At the DFT-r2SCAN level, NiCuZn intermetallic in C2/c, No. 15 shows a real permittivity ε′ at 633 nm of -7.4 and an imaginary part of the dielectric function at 633 nm of 17.
According to DFT-r2SCAN, NbWMo2B4 (niobium tungsten molybdenum boride) in Amm2, No. 38 has a real permittivity ε′ at 633 nm of -3.4 and an imaginary part of the dielectric function at 633 nm of 18.